Task: estimate the r2SCAN result for Th6C3N2H (space group C2/m).
Answer: interband ε2 (3 eV) 6.9 and interband ε2 (5 eV) 7.7

Q: What does r2SCAN give for TaNbSi2Sb2 (space group P4mm, tetragonal)?
A: The interband ε2 (3 eV) is 25 and the interband ε2 (5 eV) is 22.

Q: What does r2SCAN give for YZrAu6 (space group Pmm2, orthorhombic)?
A: The interband ε2 (3 eV) is 11 and the interband ε2 (5 eV) is 9.8.

Task: estimate the r2SCAN result for Zr2TaZn6 (space group P6/mmm).
Answer: interband ε2 (0.5 eV) 29, interband ε2 (0.75 eV) 27, interband ε2 (1 eV) 22, interband ε2 (1.25 eV) 20, interband ε2 (1.5 eV) 25 and interband ε2 (2 eV) 19

Task: estimate the r2SCAN result for Nb4Zn5 (space group I4/mmm, tetragonal).
Answer: interband ε2 (0.5 eV) 65, interband ε2 (0.75 eV) 41, interband ε2 (1 eV) 34, interband ε2 (1.25 eV) 25, interband ε2 (1.5 eV) 22 and interband ε2 (2 eV) 19

Task: estimate the r2SCAN result for TaRhGe (space group P-6m2, hexagonal).
Answer: interband ε2 (3 eV) 20 and interband ε2 (5 eV) 14

Q: What does r2SCAN give for TiCoIrAl (space group F-43m, cubic)?
A: The interband ε2 (3 eV) is 26 and the interband ε2 (5 eV) is 10.

Q: What does r2SCAN give for Ca3Ag2Ge3 (space group Cmcm, orthorhombic)?
A: The interband ε2 (3 eV) is 12 and the interband ε2 (5 eV) is 6.0.

Q: What does r2SCAN+rVV10 give for NiGe4 (space group P4/mmm, tetragonal)?
A: The interband ε2 (0.5 eV) is 41, the interband ε2 (0.75 eV) is 49, the interband ε2 (1 eV) is 47, the interband ε2 (1.25 eV) is 37, the interband ε2 (1.5 eV) is 39 and the interband ε2 (2 eV) is 28.

Task: estimate the r2SCAN result for YMg5Pd6 (space group P2/m, monoclinic).
Answer: interband ε2 (3 eV) 7.2 and interband ε2 (5 eV) 4.2

Task: estimate the r2SCAN result for Mg3Rh3Zn (space group Cmmm).
Answer: interband ε2 (0.5 eV) 42, interband ε2 (0.75 eV) 21, interband ε2 (1 eV) 16, interband ε2 (1.25 eV) 14, interband ε2 (1.5 eV) 17 and interband ε2 (2 eV) 15

Q: What does r2SCAN give for Tm5In3 (space group P63/mcm, hexagonal)?
A: The interband ε2 (0.5 eV) is 53, the interband ε2 (0.75 eV) is 37, the interband ε2 (1 eV) is 27, the interband ε2 (1.25 eV) is 26, the interband ε2 (1.5 eV) is 22 and the interband ε2 (2 eV) is 19.

Task: estimate the r2SCAN result for VCrIr2 (space group P4/mmm, tetragonal).
Answer: interband ε2 (0.5 eV) 82, interband ε2 (0.75 eV) 71, interband ε2 (1 eV) 81, interband ε2 (1.25 eV) 54, interband ε2 (1.5 eV) 52 and interband ε2 (2 eV) 33

Task: estimate the r2SCAN result for Y2CoSn6 (space group Cmmm, orthorhombic).
Answer: interband ε2 (3 eV) 18 and interband ε2 (5 eV) 8.0

Q: What does r2SCAN give for CoPt4 (space group I4/mmm, tetragonal)?
A: The interband ε2 (3 eV) is 13 and the interband ε2 (5 eV) is 5.5.

Q: What does r2SCAN give for B33 TiNi (space group Cmcm)?
A: The interband ε2 (3 eV) is 25 and the interband ε2 (5 eV) is 9.3.

Task: estimate the r2SCAN result for AlIrO4 (space group Cmmm).
Answer: interband ε2 (3 eV) 4.1 and interband ε2 (5 eV) 1.8

Q: What does r2SCAN give for Sr3Cu2Sn7 (space group Cmmm, orthorhombic)?
A: The interband ε2 (0.5 eV) is 111, the interband ε2 (0.75 eV) is 67, the interband ε2 (1 eV) is 40, the interband ε2 (1.25 eV) is 30, the interband ε2 (1.5 eV) is 22 and the interband ε2 (2 eV) is 17.

Task: estimate the r2SCAN result for La3Sc2S7 (space group C2/m).
Answer: interband ε2 (0.5 eV) 3.9, interband ε2 (0.75 eV) 5.2, interband ε2 (1 eV) 4.5, interband ε2 (1.25 eV) 3.1, interband ε2 (1.5 eV) 0.91 and interband ε2 (2 eV) 0.35

Task: estimate the r2SCAN+rVV10 result for Sc6Sn2BiTe3 (space group C2/m).
Answer: interband ε2 (0.5 eV) 4.0, interband ε2 (0.75 eV) 11, interband ε2 (1 eV) 14, interband ε2 (1.25 eV) 15, interband ε2 (1.5 eV) 17 and interband ε2 (2 eV) 13

Task: estimate the r2SCAN result for Hf2ZrC2 (space group R-3m, rhombohedral).
Answer: interband ε2 (3 eV) 14 and interband ε2 (5 eV) 8.6

Q: What does r2SCAN give for YbIn2P2 (space group R-3m, rhombohedral)?
A: The interband ε2 (3 eV) is 11 and the interband ε2 (5 eV) is 12.

Task: estimate the r2SCAN result for ZrPt6Zn5 (space group Cmmm, orthorhombic).
Answer: interband ε2 (0.5 eV) 38, interband ε2 (0.75 eV) 33, interband ε2 (1 eV) 29, interband ε2 (1.25 eV) 32, interband ε2 (1.5 eV) 23 and interband ε2 (2 eV) 23

Q: What does r2SCAN give for BaNi2Cu (space group R3m, rhombohedral)?
A: The interband ε2 (3 eV) is 10 and the interband ε2 (5 eV) is 3.7.